crystal, symmetry, system, theory, remark, result
PdRb2H6, Fm-3m, at a pressure of 3 GPa, DFT-r2SCAN, -, lowest optical phonon at the zone centre (negative if imaginary) 92.76 cm⁻¹; mean electronic relative permittivity 2.871; long-wavelength refractive index (mean over directions) 1.694; birefringence (extraordinary less ordinary index) 0.000
Ge7Si3, R3m, "+2.4% biaxial strain in (11-20), no Poisson relaxation", DFT-HSE06, -, "computed smallest direct gap 0.954 eV; energy relative to the unstrained cell 15.25 meV/atom; mean in-plane stress, positive in tension 4.386 GPa"
Sr2BN2I, P21/m, "(210) surface, ending in 2 N over SrN2", DFT-r2SCAN, -, filled surface states above valence top 0.30 eV; tensile surface stress averaged over directions -0.1 N/m
SnPd2Ca, R-3m, -, DFT-r2SCAN, -, colour CIELAB (L*) 74; colour CIELAB (a*) -2; colour CIELAB (b*) 9; colour CIELAB (C*) 9
Be6Li, R-3, spin-orbit: if heavy, anisotropic Eliashberg theory in r2SCAN, -, "superconducting temperature by anisotropic Eliashberg theory in r2SCAN, with any correction for spin-orbit coupling 0.5 K"
Sr4Ba3O7, Immm, hydrogen interstitial defect (H_i), r2SCAN with HSE06 band edges, further charges may be stable, transition level above valence band (+1/-1) 2.81 eV; transition level below conduction band (+1/-1) 1.05 eV
P41212 SiO2(100) on P63mc CdSe(11-20), -, -, r2SCAN+rVV10 with HSE06 band edges, -, valence offset (film less substrate) -3.30 eV; conduction offset (film less substrate) 2.80 eV
Mg3(BO3)2, Pnnm, "Sm on Mg's site, site 4f at 0 0.5 0.19, in the growth that favours it most", r2SCAN with HSE06 band edges, further charges may be stable, formation energy with Fermi level in mid gap 1.14 eV
VMnSbO6, Pbcn, -, r2SCAN+U, -, computed band gap 1.22 eV
AcGeIrO6, P-31c, -, DFT-r2SCAN, -, distance to the next valence band of its spin 0.39 eV
Ni2Nb, Immm, -, GAM, -, density of states within about 0.2 eV of the Fermi level 0.795 states/eV per atom; mean Fermi velocity 3.289 10⁵ m/s
C7H7MgNO6, C2/c, -, r2SCAN+rVV10, -, bulk modulus 34 GPa